crystal & symmetry & system & theory & result \\
\hline
Cu3VO6 (copper vanadium oxide) & Cmc21 & - & r2SCAN meta-GGA & calculated minimum vertical gap between the valence and conduction bands 0.92 eV \\
Pb2Nb2O15Se4 & C2/c & structure relaxed at the r²SCAN level & G0W0@r²SCAN & calculated minimum vertical gap between the valence and conduction bands 4.64 eV \\
Bi2PoSe2 & R-3m & - & HSE06+D3 & calculated minimum vertical gap between the valence and conduction bands 0.67 eV; D_calc 8.82 g/cm3; formation energy with respect to competing phases 82 meV per atom \\
Zn2P2S6 & C2/m & - & RPBE & calculated minimum vertical gap between the valence and conduction bands 2.41 eV \\